DFT results

## orthorhombic lanthanum ferrite
r²SCAN+U and HSE06 results
wavenumber ν̃ of the most intense IR line: 266 1/cm
integrated IR intensity (strongest peak): 687 km/mol
total infrared intensity: 5533 km/mol
highest polar longitudinal optical phonon frequency: 650 1/cm

## CaMgGe [P-62m]
DFT-r2SCAN results
atomic volume: 23.0 Å3/atom